Formula	Space group	Theory	Result
CuScSeS	#12	DFT-r2SCAN	mean on site force constant (Cu) 62 N/m; mean on site force constant (Sc) 119 N/m; mean on site force constant (Se) 123 N/m; mean on site force constant (S) 135 N/m
CaScSb2	#166	r2SCAN+rVV10	states at Fermi level with spin-orbit coupling 0.46 per eV per atom
Zr2NiRuSb2	#122	DFT-r2SCAN	electrons per atom (filled shells, Sb 5s) 1.5; band centre from the valence band top (filled shells, Sb 5s) -10.01 eV; electrons per atom (filled shells, Sb 5p) 3.6; band centre from the valence band top (filled shells, Sb 5p) -3.44 eV
V2Ru3Ir3	Pm	DFT-r2SCAN	elastic constant (C11) 593 GPa; elastic constant (C12) 180 GPa; elastic constant (C13) 185 GPa; elastic constant (C22) 604 GPa; elastic constant (C23) 202 GPa; elastic constant (C33) 558 GPa